DFT results

| Crystal | Symmetry | System | Method | Remark | Result |
|---|---|---|---|---|---|
| monoclinic Ti3Hf3N5(10-1) surface | Cm, #8 | - | r²SCAN | - | surface energy 1.6 J/m2 |
| cubic MgPm(310) surface | Pm-3m, #221 | - | r²SCAN | - | surface energy 1.0 J/m2 |
| trigonal AgYTe2 | P-3m1, #164 | - | EV93 | - | mean electronic relative permittivity 11.86; long-wavelength refractive index (mean over directions) 3.444 |
| cubic RhCoTiMg | F-43m, #216 | - | r²SCAN | - | shear modulus 70.0 GPa; Young's modulus 180 GPa; Poisson ratio 0.29; density 7.01 g/cm³; hydrostatic bulk modulus 140 GPa; universal anisotropy index 0.09 |
| monoclinic CdClI | P21/m, #11 | ε_[001] = +2.4%, uniaxial | GLLB-SC | - | mean electron effective mass 0.37 m_e |
| rhombohedral TeSe2 | R-3m, #166 | - | r²SCAN with spin–orbit coupling | - | valence spin splitting 0.00 meV; valence spin splitting coefficient α 0.00 eV Å; conduction spin splitting 0.00 meV; conduction spin splitting coefficient α 0.00 eV Å |
| Hf2Mn7 | C2/m | - | r²SCAN | - | volume 15 Å³/atom |
| triclinic Rb2Te3O7(001) surface | P-1, #2 | - | r²SCAN | - | surface energy 0.2 J/m2 |
| monoclinic Au2Y3Si4 | C2/m, #12 | - | r²SCAN | - | nearest neighbours (Si–Si) 2.32 Å; nearest neighbours (Au–Si) 2.40 Å; nearest neighbours (Y–Si) 3.07 Å |
| orthorhombic Zn2AgSrGe | Imm2, #44 | - | r²SCAN | - | field gradient Vzz (Sr) 2.24 ×10²¹ V/m²; field gradient's asymmetry (Sr) 0.21; quadrupole coupling size (Sr) 16.5 MHz; highest NQR line (Sr) 2.75 MHz; field gradient Vzz (Ag) -5.40 ×10²¹ V/m²; field gradient's asymmetry (Ag) 0.67 |
| trigonal In2Mg3S6 | P3m1, #156 | - | r²SCAN+rVV10 | - | bulk over shear modulus 4.43; longitudinal sound speed 5.09 km/s; transverse sound speed 2.12 km/s; mean sound speed 2.40 km/s; Debye temperature 251 K; minimum lattice thermal conductivity 0.64 W/(m K) |
| SrLaAl3O7 | Cmm2 | at 300 K | r²SCAN | - | lattice thermal conductivity (a) 3.0 W/(m K); lattice thermal conductivity (b) 3.4 W/(m K); lattice thermal conductivity (c) 3.4 W/(m K) |
| hexagonal GaMnO3 | P63/mmc, #194 | at the lattice parameters of NiGaO3 | HSE | doubtful: the run may have ended in a false, metastable or unconverged electronic or spin state | lowest optical phonon at the zone centre (negative if imaginary) -1991 cm⁻¹ |
| trigonal ZnCdSSe | P3m1, #156 | - | HSE | - | lattice constant a 4.093 Å; lattice constant c 20.12 Å; density 4.928 g/cm³; mean distance to the nearest neighbour 2.454 Å; shortest distance from Cd to its first shell of neighbours 2.527 Å; longest distance from Cd to its first shell of neighbours 2.656 Å |
| monoclinic C12H8N4O14Pr2 | C2/c, #15 | - | r²SCAN+rVV10 | 4f levels left out | energy above hull 118 meV/atom; density 2.54 g/cm³ |
| tetragonal Bi2Ba2O5 | P4/mmm, #123 | p-type conduction | r²SCAN with spin–orbit coupling | The undoped crystal's own electrons and holes change the coefficient by 10 μV/K or more up to 10²⁰ per cm³ at 300 K, up to 10²⁰ at 600 K and up to 10²⁰ at 900 K, and the second set's often at heavier doping and lower temperature too. Those values, of which some even have their sign reversed, hang on the overlap, and on giving electrons and holes the same relaxation time. r2SCAN can close a real gap. HSE06 gives these bands no gap | highest power factor over relaxation time (300 K) 0.68 ×10¹⁰ W/(m K² s); highest power factor over relaxation time (600 K) 2.4 ×10¹⁰ W/(m K² s); highest power factor over relaxation time (900 K) 5.0 ×10¹⁰ W/(m K² s) |